hexagonal TiCoAs (#189) | r²SCAN | maximum local magnetic moment 0.88 μB | spontaneous magnetization 0.00 T | Fermi-level spin polarization magnitude 0.00 % | FM stabilisation energy against the most favourable competing order -11 meV per magnetic atom
monoclinic CoPd11Si4 (#6) | r²SCAN | maximum local magnetic moment 1.78 μB | spontaneous magnetization 0.00 T | Fermi-level spin polarization magnitude 0.00 % | FM stabilisation energy against the most favourable competing order -31 meV per magnetic atom
FePd (P21/m) | r²SCAN | maximum local magnetic moment 3.26 μB | spontaneous magnetization 1.45 T | Fermi-level spin polarization magnitude 53 %; vs lab value: FePd (CuAuI type, P4/mmm): ordered moment = 2.85 μB (for Fe); FePd (P4/mmm): saturation magnetisation = 1.382 T
AuSb2O6 (C2/m) | r2SCAN+rVV10 | maximum local magnetic moment 0.50 μB | spontaneous magnetization 0.00 T | FM stabilisation energy against the most favourable competing order -51.6 meV per magnetic atom
Ti6PdGe (Pm-3) | r²SCAN (remark: the magnetic order is undecided) | maximum local magnetic moment 0.06 μB | spontaneous magnetization 0.05 T | Fermi-level spin polarization magnitude 14 % | FM stabilisation energy against the most favourable competing order 1 meV per magnetic atom
orthorhombic Mn3Se2S4 (#61) | r²SCAN | maximum local magnetic moment 4.29 μB | spontaneous magnetization 0.00 T | FM stabilisation energy against the most favourable competing order -107 meV per magnetic atom
orthorhombic RuTa2O7F (#65) | r²SCAN | maximum local magnetic moment 1.32 μB | spontaneous magnetization 0.00 T
tetragonal MnCoGa (#107) | r²SCAN | maximum local magnetic moment 3.55 μB | spontaneous magnetization 1.52 T | Fermi-level spin polarization magnitude 100 % | FM stabilisation energy against the most favourable competing order 51 meV per magnetic atom
Ga38As33 (P31m) | r2SCAN+rVV10 (remark: the magnetic order is undecided) | maximum local magnetic moment 0.08 μB | spontaneous magnetization 0.02 T | Fermi-level spin polarization magnitude 37 %
Cu5FeAlRh5O13 (P3m1) | r2SCAN+U | maximum local magnetic moment 4.03 μB | FM stabilisation energy against the most favourable competing order -2 meV per magnetic atom
monoclinic MnNiSi2 (#4) | r²SCAN | maximum local magnetic moment 1.70 μB | spontaneous magnetization 0.00 T | Fermi-level spin polarization magnitude 0.00 % | FM stabilisation energy against the most favourable competing order -29 meV per magnetic atom
monoclinic MoSi2O6 (#15) | r2SCAN+U | maximum local magnetic moment 1.09 μB | spontaneous magnetization 0.21 T | FM stabilisation energy against the most favourable competing order 1 meV per magnetic atom